First-principles data

Ba2SrTi3O9 (P3m1) was studied in OFR2, where its cell volume V equals 186.6 Å³ and its number of formula units Z equals 1. Within GGA-PBEsol, orthorhombic Hg3S4Sn (#25) is found to have a unit cell volume (Z = 1) of 217.7 Å³. Within HSE, trigonal ordered K1.5Na0.5O (#164) is found to have a unit cell volume (12 atoms) of 330.4 Å³. Within r²SCAN+rVV10, cubic FeO3Sr is found to have a volume of the conventional unit cell of 55.83 Å³ and a number of atoms in the cell of 5.